## KNaVF<sub>6</sub> (space group F-43m, cubic)
PBE+U results
unit cell volume (36 atoms): 587.3 Å³

## PtSTe (space group Cm, monoclinic)
HSE06+D3(BJ) results
unit cell volume: 385.0 Å³
number of formula units Z: 6
volume per atom: 21.39 Å³

## ZnCl<sub>2</sub> (space group R-3m, rhombohedral)
optB88-vdW results
unit cell volume (hexagonal axes, 9 atoms): 195.8 Å³

## B20 PtAl (space group P2<sub>1</sub>3, cubic)
optB86b-vdW results
unit cell volume: 117.2 Å³
number of atoms in the cell: 8
volume per atom: 14.65 Å³

## B2 TlBr
DFT-PBE results
unit cell volume (Z = 1): 66.00 Å³

## Ge<sub>2</sub>SbGaTe<sub>5</sub> (space group P3m1, trigonal)
DFT (LDA) results
unit cell volume: 243.2 Å³
number of formula units Z: 1

## Li3Sb(OH)6Cl2 (space group P321)
r2SCAN+rVV10 results
unit cell volume (Z = 1): 200.7 Å³

## CaAuIn2 (space group Cmcm)
DFT-r2SCAN results
unit cell volume (16 atoms): 378.2 Å³

## Ba3Fe3CrW3O18 (space group P3)
r2SCAN+U results
unit cell volume: 376.0 Å³
number of formula units Z: 1

## WV<sub>2</sub>TaC<sub>4</sub> (space group Pmm2, orthorhombic)
PET-OMAD-S (machine-learned potential) results
unit cell volume: 78.02 Å³
number of formula units Z: 1

## GeSiO<sub>4</sub> (space group Cc, monoclinic)
rigid-ion Morse (force field) results
remark: doubtful: it relaxed to a cell whose proportions differ from the given one's by over 8%
unit cell volume: 987.5 Å³
number of formula units Z: 8
volume per atom: 20.57 Å³

## Al<sub>6</sub>As<sub>5</sub>Sb (space group P3m1, trigonal)
GFN1-xTB (tight binding) results
unit cell volume: 267.0 Å³
number of formula units Z: 1

## Fe4MnCoPt4Ni2 (space group P4mm)
DFT-r2SCAN results
unit cell volume: 158.0 Å³
number of formula units Z: 1
volume per atom: 13.16 Å³

## CsKMgSe<sub>2</sub> (space group P-4m2, tetragonal)
vdW-DF-C09 results
unit cell volume: 168.7 Å³
number of atoms in the cell: 5

## GeBi<sub>2</sub>Te<sub>4</sub> (space group R-3m, rhombohedral)
DFT (LDA) results
unit cell volume (hexagonal axes, 21 atoms): 656.1 Å³

## ZrTaTi<sub>2</sub> (space group Fm-3m, cubic)
optB88-vdW results
unit cell volume: 294.7 Å³
number of atoms in the cell: 16
volume per atom: 18.42 Å³

## SnGe<sub>3</sub>Se<sub>4</sub> (space group Pm, monoclinic)
rev-vdW-DF2 results
unit cell volume: 195.3 Å³
number of formula units Z: 1

## SiGeCO6 (space group P2)
DFT (LDA) results
unit cell volume: 106.2 Å³
number of atoms in the cell: 9

## Nb<sub>3</sub>CAs (space group Cmcm, orthorhombic)
DFT-r2SCAN results
unit cell volume: 297.0 Å³
number of atoms in the cell: 20

## ArSe<sub>2</sub> (space group P6/mmm, hexagonal)
r2SCAN+rVV10 results
unit cell volume: 267.0 Å³
number of formula units Z: 2
volume per atom: 44.50 Å³

## CoAl<sub>3</sub> (space group P-3m1, trigonal)
DFT-PBEsol results
unit cell volume (4 atoms): 55.95 Å³
volume per atom: 13.99 Å³

## SnCdSe<sub>2</sub> (space group P3m1, trigonal)
MACE-MPA-0 (machine-learned potential) results
unit cell volume (12 atoms): 403.5 Å³

## L12 TaRh<sub>3</sub>
vdW-DF2 results
unit cell volume: 63.52 Å³
number of atoms in the cell: 4

## Li<sub>2</sub>WO<sub>3</sub>(TeO<sub>3</sub>) (space group P2<sub>1</sub>/c, monoclinic)
BEEF-vdW results
unit cell volume (Z = 4): 516.0 Å³
volume per atom: 12.90 Å³

## Ta<sub>4</sub>Mn<sub>5</sub>NbNi<sub>2</sub> (space group C2/m, monoclinic)
PET-OMat-S (machine-learned potential) results
unit cell volume (Z = 2): 329.1 Å³
volume per atom: 13.71 Å³

## InAl3Sb4 (space group P3m1)
DFT-HSE06 results
unit cell volume: 245.5 Å³
number of formula units Z: 1

## In<sub>2</sub>GaSb<sub>3</sub> (space group Imm2, orthorhombic)
DFT (LDA) results
unit cell volume: 380.0 Å³
number of atoms in the cell: 12
volume per atom: 31.66 Å³

## MoCl3 (space group Pmmn)
r2SCAN+rVV10 results
unit cell volume (Z = 4): 391.2 Å³
volume per atom: 24.45 Å³

## Be3CdS4 (space group P-43m)
DFT-PBEsol results
unit cell volume (8 atoms): 132.8 Å³

## Ni4SiGe (space group Imma)
MACE-MPA-0 (machine-learned potential) results
unit cell volume: 287.5 Å³
number of atoms in the cell: 24

## Ag<sub>2</sub>InAlTe<sub>4</sub> (space group I-4, tetragonal)
r2SCAN+rVV10 results
unit cell volume: 509.0 Å³
number of formula units Z: 2

## α-NaFeO2-type KBiS<sub>2</sub>
DFT (LDA) results
unit cell volume (hexagonal axes, 12 atoms): 308.7 Å³